formula & symmetry & method & result \\
\hline
Ga1 Hf1 In1 Sc1 & P4mm & r2SCAN meta-GGA & cell volume V 79.96 Å³; number of formula units Z 1 \\
chalcopyrite CdSiAs2 & I-42d & r2SCAN meta-GGA & cell volume V 383.3 Å³; number of formula units Z 4; volume per atom 23.95 Å³ \\
Cu1 Ga2 Li1 Se4 & I-4 & r2SCAN meta-GGA & cell volume V (Z = 2) 358.8 Å³ \\
Na2MgSiTe4 & I-42m & r2SCAN+D4 & cell volume V 465.2 Å³; number of formula units Z 2; volume per atom 29.07 Å³ \\
tin sesquioxide & P2_1/c & LAK & cell volume V (20 atoms) 288.3 Å³; volume per atom 14.41 Å³ \\
Mg1 N4 Zr3 & Pm-3m & GGA-PBEsol & cell volume V 91.80 Å³; number of formula units Z 1 \\
CsB2C12 & P6/m & r2SCAN meta-GGA & cell volume V (Z = 1) 239.7 Å³ \\
Ag1 Sr2 Zn5 & Cmcm & r2SCAN meta-GGA & cell volume V (32 atoms) 699.8 Å³; volume per atom 21.87 Å³ \\
TaNiSi2 & I4/mmm & GGA-PBE & cell volume V (Z = 2) 108.7 Å³ \\
Cr1 Mn1 Sb2 & Pnnm & GGA-PBEsol & cell volume V (8 atoms) 151.8 Å³ \\
Ge1 Hf1 Ru4 Zn2 & P4/mmm & HSE06 hybrid DFT & cell volume V 113.5 Å³; number of formula units Z 1 \\
La2RhBr2 & R-3m & r2SCAN+D3 & cell volume V (hexagonal axes) 464.4 Å³; number of atoms in the cell 15; volume per atom 30.96 Å³ \\
C36 Cu1 Si35 & P3m1 & r2SCAN meta-GGA & cell volume V 747.4 Å³; number of atoms in the cell 72 \\
Hf1 Se1 Te1 & C2/m & rVV10 & cell volume V 345.8 Å³; number of atoms in the cell 12 \\
Br3 In1 V1 & R-3c & r2SCAN+U+rVV10 & cell volume V (hexagonal axes) 841.2 Å³; number of formula units Z 6 \\
In2 S1 Te2 & Imm2 & r2SCAN meta-GGA & cell volume V (Z = 2) 340.3 Å³ \\